DFT results

[PBEsol] Cs4Sn3PbSb4 (P3m1), -2.4% biaxial strain in the (10-10) plane: energy relative to the unstrained cell = 5.022 meV/atom, mean in-plane stress, positive in tension = -0.842 GPa
[HSE06] CsCdN3O6 (R3), S substituting for N, 16.7% S: lattice constant c = 9.535 Å, mean distance from the doped site to its 2 nearest neighbours = 1.497 Å, change in volume per atom = 4.719 %
[HSE06] BaGeTeO6 (P312, no. 149): net moment = 0.00 μB/atom
[r2SCAN] Ru3Pt on amorphous Al2O3 (remark: a learned potential made the glass; this method failed a lab check: effective work function on HfO₂): effective work function = 4.88 eV
[r2SCAN] Mo5B2P (I4/mcm, no. 140): volume = 12.4 Å³/atom
[r2SCAN] Ga6PtBa (P4/mmm, no. 123): width of hyperbolic range = 0.00 eV, mean interband ε2 from 800 to 2500 nm = 40
[r2SCAN+SOC] Ca4N2S (Cmcm, no. 63), electron transport: highest power factor over relaxation time (300 K) = 2.7 ×10¹⁰ W/(m K² s), highest power factor over relaxation time (600 K) = 8.5 ×10¹⁰ W/(m K² s), highest power factor over relaxation time (900 K) = 15 ×10¹⁰ W/(m K² s)
[r2SCAN] GaRh4Sb (Cmcm, no. 63): states at the Fermi level = 0.70 per eV per atom
[r2SCAN] Pt5Rh3 (P4/mmm, no. 123): mean Bader basin volume (Rh) = 13.4 Å³, mean Bader basin volume (Pt) = 15.6 Å³
[r2SCAN+SOC] Y2TeO6 (P212121), electrons: Seebeck coefficient at 300 K (doping 1e+18 per cm³) = -429 μV/K, Seebeck coefficient at 300 K (doping 1e+19 per cm³) = -236 μV/K, Seebeck coefficient at 300 K (doping 1e+20 per cm³) = -83 μV/K
[r2SCAN] In3CuRh2La3 (P-62m, no. 189): elastic constant (C11) = 108 GPa, elastic constant (C12) = 54.1 GPa, elastic constant (C13) = 76.8 GPa, elastic constant (C33) = 115 GPa, elastic constant (C44) = 41.1 GPa
[r2SCAN with HSE06 band edges] GaLa3O6 (Cmc2_1, no. 36), Ga_i (remark: further charges may be stable): unpaired electrons (charge +3) = 0.00, unpaired electrons (charge +1) = 0.00, unpaired electrons (charge -2) = 1
[HSE06] Al7ScN8 (Cm, no. 8), Va_Al, site 2a at 0.51 0 0.01 (remark: further charges may be stable): transition level above valence band (-1/-2) = 2.28 eV, transition level below conduction band (-1/-2) = 3.10 eV, transition level above valence band (-2/-3) = 2.78 eV, transition level below conduction band (-2/-3) = 2.60 eV
[r2SCAN] Co3HfSi2 (P6/mmm, no. 191): wavelength (dip in reflectance) = 670 nm, reflectance (dip in reflectance) = 44 %
[r2SCAN+rVV10 shifted to the HSE06 gap] K2LaBiTe4 (P2/m): refractive index at long wavelengths = 2.82, electronic permittivity = 7.97, refractive index at 589 nm = 3.36, birefringence at long wavelengths = 0.297, birefringence at 589 nm = 0.642, onset of direct absorption at 1 per μm = 2.34 eV
[LDA] MnLiN (Pmn2_1, no. 31): energy of formation = -0.68 eV/atom
[MACE-MPA-0 (machine-learned potential)] GaAl (R-3m, no. 166), -1.5% biaxial strain in the (0001) plane, other dimensions held: lowest optical phonon at the zone centre (negative if imaginary) = 85.56 cm⁻¹
[r2SCAN with HSE06 band edges] YB3H12 (Fm-3c, no. 226), Y_i (remark: further charges may be stable): unpaired electrons (charge +3) = 0.00, unpaired electrons (charge +2) = 1, unpaired electrons (charge 0) = 1
[r2SCAN] Nb4C3 (C2/m, no. 12): energy of formation = -0.67 eV/atom
[PET-OMat-S (machine-learned potential)] AlInZnS4 (I-4, no. 82), +1.5% biaxial strain in the (100) plane: energy relative to the unstrained cell = 1.850 meV/atom, mean in-plane stress, positive in tension = 0.846 GPa
[LDA] NbIr2Co (Ama2): density of states within about 0.2 eV of the Fermi level = 0.614 states/eV per atom
[r2SCAN+SOC] Ag2YSbS4 (P2/m, no. 10) (remark: The undoped crystal's own electrons and holes change the coefficient by 10 μV/K or more up to 10¹⁸ per cm³ at 600 K and up to 10¹⁹ at 900 K, and the second set's often at heavier doping and lower temperature too. Those values hang on the gap, and on giving electrons and holes the same relaxation time. r2SCAN usually makes a gap too narrow. HSE06 gives these bands a gap of 0.79 eV): undoped conductivity over relaxation time (best conducting, 300 K) = 0.00025 ×10¹⁸ per Ω m s, undoped conductivity over relaxation time (best conducting, 600 K) = 0.072 ×10¹⁸ per Ω m s, undoped conductivity over relaxation time (best conducting, 900 K) = 0.66 ×10¹⁸ per Ω m s, undoped conductivity over relaxation time (second, 300 K) = 0.00014 ×10¹⁸ per Ω m s, undoped conductivity over relaxation time (second, 600 K) = 0.053 ×10¹⁸ per Ω m s, undoped conductivity over relaxation time (second, 900 K) = 0.61 ×10¹⁸ per Ω m s
[r2SCAN] ZnY3 (Cmcm, no. 63): electrons per atom (filled shells, Y 4d) = 2.1, band centre from the Fermi level (filled shells, Y 4d) = -1.07 eV, electrons per atom (filled shells, Zn 3d) = 9.9, band centre from the Fermi level (filled shells, Zn 3d) = -7.11 eV
[PBEsol] TlBaLiSb2 (I-4m2, no. 119): energy of formation = -0.59 eV/atom
[PBEsol] TiZr3S8 (R-3m, no. 166), at 1 GPa: calculated band gap = 0.39 eV
[DD-r2SCANH] tetragonal zircon BiVO4 (I41/amd): calculated band gap = 4.23 eV
[r2SCAN+U] NiBi2YO6 (R3, no. 146): mean electron mass = 16.00 m_e
[r2SCAN] Ga3Rh2La (P6/mmm, no. 191): energy of formation = -0.76 eV/atom
[r2SCAN+U] LiNiAcF6 (P312): energy above hull = 75 meV/atom, density = 5.43 g/cm³, formation energy with spin-orbit coupling = -3.441 eV/atom
[r2SCAN] Al4BAs3Sb2 (Cm, no. 8): lowest optical phonon at the zone centre (negative if imaginary) = 72.82 cm⁻¹
[rVV10] GaInSSe (R3m, no. 160), +1.6% biaxial strain in the (0001) plane, other dimensions held: energy relative to the unstrained cell = 3.969 meV/atom, mean in-plane stress, positive in tension = 1.457 GPa
[r2SCAN+SOC] GeSeS (Pmm2, no. 25), electron transport (remark: The undoped crystal's own electrons and holes change the coefficient by 10 μV/K or more up to 10¹⁹ per cm³ at 600 K and up to 10¹⁹ at 900 K, and the second set's often at heavier doping and lower temperature too. Those values hang on the gap, and on giving electrons and holes the same relaxation time. r2SCAN usually makes a gap too narrow. HSE06 gives these bands a gap of 0.92 eV): Seebeck coefficient at 600 K (doping 1e+18 per cm³) = -158 μV/K, Seebeck coefficient at 600 K (doping 1e+19 per cm³) = -266 μV/K, Seebeck coefficient at 600 K (doping 1e+20 per cm³) = -154 μV/K, Seebeck coefficient at 600 K (doping 1e+21 per cm³) = -62 μV/K